DFT results

PBEsol run on Ti6Mo2AlCo3 [Cmmm] finished: unit cell volume = 336.6 Å³, number of formula units Z = 2
LAK run on orthorhombic Bi2I4O13 [No. 19] finished: unit cell volume = 1250 Å³, number of atoms in the cell = 76, volume per atom = 16.45 Å³
HSE06 run on hexagonal Cs2AgAuTe2 [No. 187] finished: unit cell volume = 224.3 Å³, number of atoms in the cell = 6
PBEsol run on rhombohedral Ge5Sn3 [No. 160] finished: unit cell volume (hexagonal axes) = 653.2 Å³, number of formula units Z = 3
r2SCAN+rVV10 run on rhombohedral Cu2OsCl6 [No. 148] finished: unit cell volume (hexagonal axes, Z = 3) = 559.2 Å³, volume per atom = 20.71 Å³
PBE run on rhombohedral Na2TaSbO6 [No. 148] finished: unit cell volume (hexagonal axes, 30 atoms) = 361.4 Å³
r2SCAN run on cubic NiCr2S4 [No. 227] finished: unit cell volume (Z = 8) = 940.2 Å³
PBEsol run on orthorhombic Yb2AgAuIn4 [No. 38] finished: unit cell volume = 363.4 Å³, number of atoms in the cell = 16
MACE-MPA-0 (machine-learned potential) run on monoclinic Li2ZnSnS2Se2 [No. 5] finished: unit cell volume (16 atoms) = 373.1 Å³
PBEsol run on ZnCdAl4O8 [F-43m] finished: unit cell volume (56 atoms) = 563.0 Å³, volume per atom = 10.05 Å³
HSEsol run on triclinic HgCd3In2As2S4 [No. 1] finished: unit cell volume = 308.8 Å³, number of formula units Z = 1
PBE0 run on rhombohedral Ba2Hf7O16 [No. 148] finished: unit cell volume (hexagonal axes, 75 atoms) = 969.0 Å³
r2SCAN run on GeTaO4 [Pmmn] finished: unit cell volume = 317.3 Å³, number of atoms in the cell = 24
HSE06 run on monoclinic CsRb2InBr2Cl2 [No. 10] finished: unit cell volume = 325.7 Å³, number of formula units Z = 1, volume per atom = 40.71 Å³
PBEsol run on cubic Ca3Sn [No. 221] finished: unit cell volume (Z = 1) = 120.8 Å³
PET-OMAD-S (machine-learned potential) run on trigonal Lu2ZrN3 [No. 164] finished: unit cell volume = 73.89 Å³, number of atoms in the cell = 6, volume per atom = 12.31 Å³
rev-vdW-DF2 run on Ca6HfSe2S6 [Fm-3m] finished: unit cell volume = 1477 Å³, number of atoms in the cell = 60
PET-OMAD-S (machine-learned potential) run on tetragonal BaAuPb6 [No. 123] finished: unit cell volume = 260.3 Å³, number of atoms in the cell = 8, volume per atom = 32.54 Å³
PET-OMAD-S (machine-learned potential) run on Al3InN4 [Pm-3m] finished: unit cell volume = 76.78 Å³, number of atoms in the cell = 8
r2SCAN+D3(BJ) run on hexagonal InAlGe [No. 194] (remark: doubtful: it relaxed to a cell whose proportions differ from the given one's by over 8%) finished: unit cell volume = 137.8 Å³, number of formula units Z = 2
r2SCAN run on hexagonal LaCoN [No. 194] finished: unit cell volume = 118.6 Å³, number of atoms in the cell = 6
PBEsol run on MnS [R-3m] finished: unit cell volume (hexagonal axes, 6 atoms) = 95.71 Å³
r2SCAN+U run on monoclinic CuCd3O4 [No. 12] finished: unit cell volume (16 atoms) = 199.0 Å³
MACE-MPA-0 (machine-learned potential) run on hexagonal Y4ZnC2Bi [No. 187] finished: unit cell volume (8 atoms) = 178.3 Å³